Calculated properties

Compound  Symmetry  System  Method  Remark  Zero-phonon energy for electron capture at a centre of charge 0 [eV]  Franck-Condon shift d_FC for capture of an electron by a center of charge 0 [eV]  Average phonon energy ⟨ħω⟩ for electron trapping at a defect of charge 0 [meV]  Lower bound to the Huang-Rhys S factor for electron capture at a centre in charge state 0  Classical energy barrier to non-radiative electron capture by the defect in charge state 0 [eV]  Luminescence band maximum for radiative capture of an electron by the defect with charge 0 [eV]
InGaS3  Cmc21  Mg substitutional on Ga  r2SCAN+rVV10 with HSE06 band edges  further charges may be stable  2.16  0.52  27  19.5  1.31  1.64